## InPd$_{5}$ (P$\bar{6}$2m)
r2SCAN meta-GGA results
remark: metallic, and in good metals electrons carry most of the heat
electronic heat conductivity λ$_{e}$ at 300 K by the Wiedemann–Franz–Lorenz law: 81 W/m-K
Pugh's ratio B/G: 3.59
longitudinal sound velocity: 4.49 km/s
transverse acoustic velocity: 2.02 km/s
mean sound velocity v$_{m}$: 2.28 km/s
Debye temp.: 272 K
κ$_{min}$: 0.76 W/m-K

## Zr3CuO (Cmcm)
r2SCAN meta-GGA results
remark: metallic, and in good metals electrons carry most of the heat
electronic heat conductivity λ$_{e}$ at 300 K by the Wiedemann–Franz–Lorenz law: 8.0 W/m-K
Pugh's ratio B/G: 2.17
longitudinal sound velocity: 5.83 km/s
transverse acoustic velocity: 3.11 km/s
mean sound velocity v$_{m}$: 3.48 km/s
Debye temp.: 407 K
κ$_{min}$: 1.0 W/m-K